Calculated properties

crystal	symmetry	system	functional	remark	result
orthorhombic LaAuZn3	No. 63	-	r2SCAN	-	elastic modulus c11 107 GPa; elastic modulus c12 72.4 GPa; elastic modulus c13 80.7 GPa; elastic modulus c22 107 GPa; elastic modulus c23 71.1 GPa; elastic modulus c33 100 GPa
rhombohedral Zr4InC2	No. 166	-	r2SCAN	-	modulus of rigidity (G) 73.7 GPa; Young's modulus 185 GPa; ν 0.26; ρ 6.66 g/cm^3; bulk modulus (K) 126 GPa; universal elastic anisotropy index 1.4
orthorhombic La2Rh2Ga	No. 71	-	r2SCAN	-	R at λ = 450 nm 48 %; R at λ = 550 nm 46 %; R at λ = 633 nm 50 %; R at λ = 650 nm 51 %
K2Au2P2Se6	C2/m	holes	r2SCAN + spin-orbit coupling	The undoped crystal's own electrons and holes change the coefficient by 10 μV/K or more up to 10¹⁸ per cm³ at 900 K, and the second set's often at heavier doping and lower temperature too. Those values hang on the gap, and on giving electrons and holes the same relaxation time. r2SCAN usually makes a gap too narrow. HSE06 gives these bands a gap of 1.74 eV	max. power factor/τ (T = 300 K) 11 ×10¹⁰ W/(m K² s); max. power factor/τ (T = 600 K) 21 ×10¹⁰ W/(m K² s); max. power factor/τ (T = 900 K) 28 ×10¹⁰ W/(m K² s)
hexagonal GdPtSn	No. 189	-	r2SCAN	-	elastic modulus c11 192 GPa; elastic modulus c12 71.8 GPa; elastic modulus c13 87.5 GPa; elastic modulus c33 164 GPa; elastic modulus c44 63.2 GPa
rhombohedral AcRhH6	No. 166	-	PET-OMat-S+D3(BJ) (machine-learned potential)	-	elastic stiffness coefficient c44 38.37 GPa; transverse sound velocity vt of the polycrystalline aggregate 2.369 km/s; Debye temperature ΘD from the average sound velocity 371.1 K
monoclinic PrP5O14	No. 14	-	r2SCAN	-	mean atomic volume 13.1 Å³/atom
Co3Ag4Cu	P2/m	-	MS1	doubtful: it includes the strain energy of another functional's geometry	E_form 0.22 eV per atom